Calculated properties

## V3S2Se3Te (Cm)
optPBE-vdW results
remark: another spin order may be lower
total magnetization: 2.47 μB per formula unit

## BaLaCuSe₃ (Pnma, orthorhombic)
r²SCAN+rVV10 results
net moment per formula unit: 0.00 μB

## Mo3Sb7 (Im-3m)
revPBE results
magnetic moment: 0.00 μB/formula unit

## Li₂PdSn (Fm3̄m, cubic)
r²SCAN results
total magnetic moment: 0.00 μB per formula unit

## KBaSb (F-43m)
r²SCAN+rVV10 results
net magnetic moment: 0.00 μB/formula unit

## EuRuB4 (Pbam)
r²SCAN results
total spin moment per formula unit: 6.25 μB

## SmMnO₃ (P6₃cm, hexagonal)
HSE results
remark: 4f moments left out
total magnetization: 1.33 μB per formula unit

## Li₂NiOF₂ (I4/mmm, tetragonal)
r²SCAN+rVV10 results
magnetic moment: 0.00 μB per formula unit

## BiPoF (P3m1, trigonal)
r²SCAN+rVV10 results
net magnetic moment: 0.00 μB/formula unit

## CaCo₂O₃ (Cmmm, orthorhombic)
GGA-PBEsol results
remark: another spin order may be lower
total magnetic moment per formula unit: 2.92 μB

## Si₂₄O₄₇ (P2, monoclinic)
r²SCAN+rVV10 results
magnetic moment: 0.00 μB per formula unit

## ZrCu₆Si₂ (P4/mmm, tetragonal)
r²SCAN results
magnetic moment per formula unit: 0.00 μB

## Co₂PbBi₃ (Pnnm, orthorhombic)
GGA-PBE results
total magnetization: 0.01 μB per formula unit

## Zr2Au3Al4 (Cmce)
r²SCAN results
total spin moment per formula unit: 0.00 μB

## As₂TeSe₂ (R3̄m, rhombohedral)
optB86b-vdW results
magnetic moment: 0.00 μB/formula unit

## AgIn₂Se₃I (P1, triclinic)
r²SCAN+rVV10 results
total spin moment per formula unit: 0.00 μB

## In₇AlAs₈ (F4̄3m, cubic)
r²SCAN+rVV10 results
net magnetic moment: 0.00 μB per formula unit

## K2HfO3 (Cmcm)
r²SCAN results
total spin moment: 0.00 μB/formula unit

## GdGa3O6 (R3)
AM05+U+SOC results
remark: another spin order may be lower
total magnetization: 6.95 μB per formula unit

## Li₂Pd₂Sn (R3m, rhombohedral)
r²SCAN results
total magnetic moment: 0.00 μB/formula unit

## TiMnPd₆ (P4/mmm, tetragonal)
r²SCAN results
remark: other calculations of this phase find no net moment
magnetic moment: 4.61 μB per formula unit

## KLaMgTeO₆ (R3, rhombohedral)
r²SCAN results
net moment: 0.00 μB/formula unit

## GdAlO3 perovskite (Pnma)
BEEF-vdW results
remark: in its own antiferromagnetic order
total magnetic moment per formula unit: 0.00 μB

## FePt (Pm-3m)
GGA-PBEsol results
remark: not the ground state
magnetic moment: 3.40 μB/formula unit

## LiMgFeF₆ (Cmm2, orthorhombic)
r²SCAN+U results
magnetic moment per formula unit: 0.00 μB

## Ca₃PbS₄ (Pmmm, orthorhombic)
r²SCAN+rVV10 results
magnetic moment: 0.00 μB/formula unit

## Rb2YCuSb2 (P-4m2)
r²SCAN results
magnetic moment: 0.00 μB per formula unit

## SrNi₉ (P1̄, triclinic)
r²SCAN results
remark: the magnetic order is undecided
total magnetic moment per formula unit: 6.07 μB

## Ba₂Sr₄NiCoFeMo₃O₁₈ (P3, trigonal)
r²SCAN results
total magnetic moment: 5.00 μB/formula unit

## MgSn2F6 (Pnnm)
GGA-PBE results
magnetic moment: 0.00 μB/formula unit

## Pd8AsS (P-4)
HSE results
net moment: 0.00 μB/formula unit

## YPt₁₂Zn₃ (Im3̄m, cubic)
r²SCAN results
net magnetic moment: 0.00 μB/formula unit